Calculated properties

Be3ZnSeTe3 (Pm, No. 6) by PET-OMAD-S (machine-learned potential) -> lowest optical phonon at the zone centre (negative if imaginary) 53.28 cm⁻¹
Ba2AgAu4Sb3 (P-4m2, No. 115) by DFT-r2SCAN -> lowest optical phonon at the zone centre (negative if imaginary) -31.17 cm⁻¹
B1 calcia, -1.6% biaxial strain in the (111) plane by N12 -> lowest optical phonon at the zone centre (negative if imaginary) 282.5 cm⁻¹, mean electronic relative permittivity 3.705, long-wavelength refractive index (mean over directions) 1.925, birefringence (extraordinary less ordinary index) 0.013; vs experimental value: unstrained CaO (Fm-3m): electronic permittivity = 3.28 (square of refractive index); unstrained CaO (lime, Fm-3m): refractive index = 1.84 (average index)
Mn3FePt4 (P4/mmm, No. 123) by DFT-PBEsol (remark: not the ground state) -> lowest optical phonon at the zone centre (negative if imaginary) 54.62 cm⁻¹